Calculated properties

lithium hexafluorotantalate (LiTaF6) (Fm-3m)
functional: HSE06+BSE
binding energy of the lowest direct exciton: 4.060 eV
energy of the lowest bright exciton: 5.195 eV
refractive index at 589 nm with excitons: 1.511

(Se4)(SO3F)2 (P-1)
functional: HSE06+D3
calculated band gap: 1.76 eV

AgCuCdGeSe4 (I-4), point defect Al_Ge, in the growth that favours it most
functional: r2SCAN+rVV10 with HSE06 band edges
formation energy with Fermi level at valence band top (charge 0): 0.87 eV
formation energy with Fermi level at valence band top (charge -1): 0.92 eV

YSc3Mg12 (P4/mmm)
functional: r2SCAN
net magnetic moment: 0.00 μB per atom

NbReSe4 (Pmma)
functional: HSE06+D3
formation energy: -0.81 eV per atom

AgCu3Co4O12 (Im-3)
functional: r2SCAN+U
net magnetic moment: 0.10 μB per atom

Ca3PtN (Pnma), neutral point defect V_N, N-rich
functional: r2SCAN
formation energy: 1.95 eV

NaPtPuO6 (P-31c)
functional: r2SCAN
formation energy: -1.69 eV per atom